Calculated properties

ZnAl2Te4 (space group I-4), Al vacancy, site 2b at 0 0 0.5 by r2SCAN+rVV10 with HSE06 band edges (remark: further charges may be stable) => unpaired electron number in the q = +3 state 0.00, unpaired electron number in the q = +2 state 1, unpaired electron number in the q = +1 state 0.00, unpaired electron number in the q = -1 state 2, unpaired electron number in the q = -2 state 1, unpaired electron number in the q = -3 state 0.00
monoclinic Fe2Tl3Se4 (space group C2/m) by r2SCAN+rVV10 => energy above the hull (EAH) 9 meV/atom, cohesive energy per atom 3.51 eV/atom, theoretical density 7.14 g/cm3, formation energy per atom including spin-orbit coupling -0.389 eV/atom
4H-Ge (space group P63/mmc) by r²SCAN => m_e* in the ab plane 0.081 m₀, electron effective mass m_e* along the c direction 1.3 m₀; vs experiment: Ge (Fd-3m): electron mass = 0.082 m_e (light electrons (smaller of two masses))
monoclinic Be2ZnSe3 (space group Cc), Gd_Zn defect by r2SCAN with HSE06 band edges => emission bandwidth at 300 K for hole capture by a center of charge 0 0.26 eV
orthorhombic InPd2 (space group Pnma), interchange of one In atom and one Pd atom, charge: 0 by r²SCAN => energy cost of swapping two nearby atoms 1.32 eV
monoclinic Y6CN2O3 (space group C2/m) by SevenNet-0 (machine-learned potential) => shear sound speed (polycrystalline) 3.509 km/s, Debye temperature Θ_D from the average sound velocity 475.9 K
orthorhombic FrOH·H2O (space group Amm2) by r2SCAN + SOC => valence-band spin-splitting energy 0.00 meV, spin-orbit-induced spin splitting in the conduction band 1 meV, conduction band spin splitting parameter α_c 0.10 eV Å
GdLuO3 (space group Pnma), (100) surface, ending in 2 O over GdO by r²SCAN => energy of occupied surface states above the valence band maximum 0.12 eV, surface LUMO depth below the bulk conduction band minimum 0.99 eV, isotropic surface stress f (tensile positive) 0.8 N/m
Ca2Ti2SnO8 (space group C2/m), +1.5% uniaxial strain along [001] by HSE => calculated electronic band gap 4.72 eV
triclinic Ga2PSb (space group P1), In_Ga defect (site 4 of 6), 1 in 12 by r2SCAN+D3(BJ) (remark: doubtful: it includes the strain energy of another functional's geometry) => energy of substitution 0.30 eV
monoclinic AlMgLaLiN3 (space group C2/m) by HSE => calculated E_g^dir 3.20 eV, theoretical density 4.40 g/cm3
triclinic C4H7ONICl (space group P-1) by r2SCAN+rVV10 => electron effective mass at 16° from [1−1−1] 3.8 m₀, conduction-band effective mass 21° off the bc-plane normal 14 m₀